First-principles data

Calculations on ordered Hf0.125Zr0.75Ti0.125 in Amm2 with DFT-r2SCAN yield a Fermi-level DOS projected onto Hf 5d orbitals (per eV per Hf atom) of 0.52, a Fermi-level DOS projected onto Zr 4d orbitals (per eV per Zr atom) of 0.68 and a Fermi-level DOS projected onto Ti 3d orbitals (per eV per Ti atom) of 0.97.

With DFT-r2SCAN, we obtain for Ba4Mg3 in R-3m a Fermi-level DOS projected onto Ba 5d orbitals (per eV per Ba atom) of 1.36.

With DFT-r2SCAN, we obtain for PdAg5Au4 in P4/mmm a Fermi-level DOS projected onto Pd 4d orbitals (per eV per Pd atom) of 0.48, a Fermi-level DOS projected onto Ag 4d orbitals (per eV per Ag atom) of 0.047 and a Fermi-level DOS projected onto Au 5d orbitals (per eV per Au atom) of 0.071.

Calculations on Ba6PtIn2O in Fm-3m with DFT-r2SCAN yield a Fermi-level DOS projected onto Ba 5d orbitals (per eV per Ba atom) of 0.42, a Fermi-level DOS projected onto Pt 5d orbitals (per eV per Pt atom) of 0.041, a Fermi-level DOS projected onto In 5s orbitals (per eV per In atom) of 0.022, a Fermi-level DOS projected onto In 5p orbitals (per eV per In atom) of 1.13 and a Fermi-level DOS projected onto O 2p orbitals (per eV per O atom) of 0.011.

With DFT-r2SCAN, we obtain for Ni3Rh2Cu in Fddd a Fermi-level DOS projected onto Ni 3d orbitals (per eV per Ni atom) of 0.96, a Fermi-level DOS projected onto Rh 4d orbitals (per eV per Rh atom) of 0.87 and a Fermi-level DOS projected onto Cu 3d orbitals (per eV per Cu atom) of 0.26.

Calculations on Pd7GaAs2Te2 in I4/mmm with DFT-r2SCAN yield a Fermi-level DOS projected onto Te 5p orbitals (per eV per Te atom) of 0.53.

Calculations on Y2Ru2Ge in C2/c with DFT-r2SCAN yield a Fermi-level DOS projected onto Y 4d orbitals (per eV per Y atom) of 0.17, a Fermi-level DOS projected onto Ru 4d orbitals (per eV per Ru atom) of 0.17, a Fermi-level DOS projected onto Ge 4s orbitals (per eV per Ge atom) of 0.021 and a Fermi-level DOS projected onto Ge 4p orbitals (per eV per Ge atom) of 0.15.

Calculations on Zr3Ni4Ge2 in P-62m with DFT-r2SCAN yield a Fermi-level DOS projected onto Zr 4d orbitals (per eV per Zr atom) of 0.78, a Fermi-level DOS projected onto Ni 3d orbitals (per eV per Ni atom) of 0.86, a Fermi-level DOS projected onto Ge 4s orbitals (per eV per Ge atom) of 0.015 and a Fermi-level DOS projected onto Ge 4p orbitals (per eV per Ge atom) of 0.24.